HSE06 predicts that InGaV2As4 (Amm2) has a unit cell volume (16 atoms) of 397.1 Å³ and a volume per atom of 24.82 Å³. mBEEF predicts that Mg6CdZn (I4/mmm) has a unit cell volume of 335.1 Å³ and a number of formula units Z of 2. PBEsol gives In2Ga2P3Sb (Amm2) a volume of the conventional unit cell of 395.4 Å³, a number of atoms in the cell of 16 and a volume per atom of 24.71 Å³. r²SCAN gives orthorhombic La2RhSi (#38) a cell volume V of 200.8 Å³ and a number of formula units Z of 2. r²SCAN predicts that trigonal TiWN (#156) has a unit cell volume of 36.26 Å³, a number of atoms in the cell of 3 and a volume per atom of 12.09 Å³. PET-OMAD-S (machine-learned potential) predicts that monoclinic Sb4Sn7Ge (#3) has a unit cell volume of 318.8 Å³ and a number of formula units Z of 1. PBEsol predicts that Rb2Li2SSe (P4mm) has a unit cell volume of 146.7 Å³ and a number of formula units Z of 1. vdW-DF3-opt2 gives monoclinic BiVO2(SeO3)2 (#14) a conventional cell volume (96 atoms) of 1316 Å³.